Simulation summary

[r²SCAN] HfCaSiO5 (No. 15): hole self-trapping energy = 1.29 eV, self-trapped hole level depth = 2.95 eV
[r2SCAN+rVV10] LiAu(IO3)4 (P-1): hole self-trapping energy = 0.67 eV, self-trapped hole level depth = 2.03 eV
[r²SCAN] ScRbO2 (No. 166): hole self-trapping energy = 0.53 eV, self-trapped hole level depth = 1.75 eV
[r²SCAN] GaCuCl4 (No. 112): hole self-trapping energy = 0.63 eV, self-trapped hole level depth = 1.24 eV
[r²SCAN] sodium pentafluoroantimonate(III) (Na2SbF5) (No. 1): hole self-trapping energy = 1.48 eV, self-trapped hole level depth = 3.40 eV
[r²SCAN] zinc diphosphate (Zn2P2O7) (No. 14): hole self-trapping energy = 0.74 eV, self-trapped hole level depth = 2.27 eV
[r²SCAN] BST50 (BaSrTi2O6) (No. 160): hole self-trapping energy = 0.19 eV, self-trapped hole level depth = 0.90 eV
[r2SCAN+rVV10] InCsO2 (No. 194): hole self-trapping energy = 0.36 eV, self-trapped hole level depth = 1.19 eV